Calculated properties

crystal & symmetry & theory & result \\
\hline
AlIr$_{4}$Y$_{2}$Ge$_{3}$ & P$\bar{4}$m2 & r2SCAN & volume of the conventional unit cell 176.8 Å³; number of formula units Z 1 \\
BiSnAg$_{6}$ & P4/mmm & PET-OMAD-S (machine-learned potential) & volume of the conventional unit cell 151.1 Å³; number of atoms in the cell 8 \\
CrVP$_{4}$O$_{14}$ & P1 & r2SCAN+U & volume of the conventional unit cell 252.0 Å³; number of formula units Z 1 \\
hcp magnesium & - & RPBE & volume of the conventional unit cell (2 atoms) 47.23 Å³ \\
B1 praseodymium arsenide & - & r2SCAN & volume of the conventional unit cell 226.2 Å³; number of atoms in the cell 8 \\
La2O3 & R-3c & PBEsol & volume of the conventional unit cell (hexagonal axes) 513.4 Å³; number of atoms in the cell 30; volume per atom 17.11 Å³ \\
hexagonal Y$_{3}$MnAl$_{3}$Si$_{2}$ & P-62m, #189 & PBEsol & volume of the conventional unit cell 168.2 Å³; number of atoms in the cell 9 \\
Ta$_{2}$Zr$_{3}$Si$_{3}$ & P6$_{3}$/mcm & PBE & volume of the conventional unit cell (16 atoms) 287.1 Å³ \\
Rh$_{2}$Cu$_{2}$WTi & Imm2 & r2SCAN+SOC & volume of the conventional unit cell (Z = 2) 166.6 Å³; volume per atom 13.88 Å³ \\
Ti$_{4}$CdZnO$_{10}$ & Amm2 & HSE06 & volume of the conventional unit cell (32 atoms) 444.9 Å³; volume per atom 13.90 Å³ \\
copper germanium sulfide & Imm2 & HSE06 & volume of the conventional unit cell (Z = 2) 223.7 Å³; volume per atom 18.64 Å³ \\
W$_{3}$Ta$_{5}$ & P4/mmm & PET-OMAD-S (machine-learned potential) & volume of the conventional unit cell (8 atoms) 134.7 Å³; volume per atom 16.84 Å³ \\
Ta$_{3}$B$_{4}$ & Immm & PBEsol & volume of the conventional unit cell (Z = 2) 142.7 Å³; volume per atom 10.20 Å³ \\
PdMoNbTa & F$\bar{4}$3m & WC & volume of the conventional unit cell (Z = 4) 262.3 Å³ \\
La2Au4Zn2GaSn & C222 & HSE06 & volume of the conventional unit cell 439.8 Å³; number of atoms in the cell 20 \\
Zn$_{2}$MgSe$_{3}$ & Imm2 & WC & volume of the conventional unit cell (12 atoms) 291.3 Å³ \\
Na2NpO4 & Pbca & r2SCAN+U & volume of the conventional unit cell (Z = 4) 396.2 Å³ \\
SnCd$_{2}$SiAs$_{4}$ & I$\bar{4}$ & r2SCAN+rVV10 & volume of the conventional unit cell 412.2 Å³; number of formula units Z 2 \\
AgAu2BiO & P-1 & r2SCAN+rVV10 & volume of the conventional unit cell (Z = 16) 1458 Å³; volume per atom 18.22 Å³ \\
Sn$_{3}$Zr$_{5}$B & P6$_{3}$/mcm & r2SCAN & volume of the conventional unit cell (18 atoms) 369.2 Å³ \\
Sr2MgWO6 & I4/m & PBE & volume of the conventional unit cell 254.2 Å³; number of atoms in the cell 20 \\
NiAu2As2 & P-1 & r2SCAN+rVV10 & volume of the conventional unit cell (80 atoms) 1339 Å³ \\
MoZr$_{5}$ & C2/m & r2SCAN & volume of the conventional unit cell 262.0 Å³; number of atoms in the cell 12 \\
YNiSb & F-43m & LDA & volume of the conventional unit cell (12 atoms) 239.1 Å³ \\
Ga$_{5}$PN$_{2}$Sb$_{2}$ & R3m & r2SCAN+D4 & volume of the conventional unit cell (hexagonal axes, 30 atoms) 580.7 Å³ \\
HfSnO$_{4}$ & P$\bar{4}$2$_{1}$m & PBEsol & volume of the conventional unit cell (12 atoms) 148.4 Å³ \\
NbCsI$_{6}$ & R$\bar{3}$m & WC & volume of the conventional unit cell (hexagonal axes) 1118 Å³; number of atoms in the cell 24 \\
YSc15In32O72 & P3 & r2SCAN & volume of the conventional unit cell (120 atoms) 1496 Å³ \\
MgZn2O3 & Cmc21 & rigid-ion Morse (force field) & volume of the conventional unit cell (24 atoms) 282.5 Å³; volume per atom 11.77 Å³ \\
Zn$_{5}$Ag$_{12}$Sr$_{2}$ & R$\bar{3}$m & r2SCAN & volume of the conventional unit cell (hexagonal axes) 1083 Å³; number of formula units Z 3 \\
TaCuS$_{3}$ & Pnma & r2SCAN+rVV10 & volume of the conventional unit cell (20 atoms) 405.4 Å³; volume per atom 20.27 Å³ \\
LiAs4O6Cl & R-3m & r2SCAN+rVV10 & volume of the conventional unit cell (hexagonal axes) 636.5 Å³; number of atoms in the cell 36; volume per atom 17.68 Å³ \\